Compound & Space group & System & Method & Result \\
\hline
YFe10Ge2 & Immm & double counting: fixed, kelvin: 1200 & PBEsol+DMFT at 1200 K with a fixed double counting & magnetic ions' share of the states at the poorer edge of the gap by DMFT, taken as 0 if there is no gap or a wide band sets it 0.00 % \\
Ca$_{3}$Rh$_{9}$Sn$_{3}$Si$_{2}$ & P-62m & - & r2SCAN & states at the Fermi level 0.36 per eV per atom \\